Calculated properties

With r2SCAN, we obtain for SmY2Ta3O12 [P2/c] a unit cell volume of 448.6 Å³ and a number of formula units Z of 2.
With r2SCAN, we obtain for SrMgO2 [Pnma] a conventional cell volume of 211.5 Å³ and a number of atoms in the cell of 16.
Calculations on SnSi7C8 [F-43m] with vdW-DF2 yield a volume of the conventional unit cell of 742.0 Å³, a number of formula units Z of 4 and a volume per atom of 11.59 Å³.
With PBEsol, we obtain for AlPb2TaO6 [Fm-3m] a volume of the unit cell (Z = 4) of 480.1 Å³ and a volume per atom of 12.00 Å³.
With HSE06, we obtain for V4Mn [I4/m] a unit cell volume of 124.0 Å³ and a number of formula units Z of 2.
With r2SCAN, we obtain for Ni5PdS4 [C2] a unit cell volume of 276.6 Å³ and a number of atoms in the cell of 20.
Calculations on Rb2SnTe4 [Pnma] with r2SCAN yield a unit cell volume of 1144 Å³ and a number of formula units Z of 4.
With PBEsol, we obtain for CGe2Si5 [Pmm2] a conventional cell volume (Z = 1) of 141.9 Å³.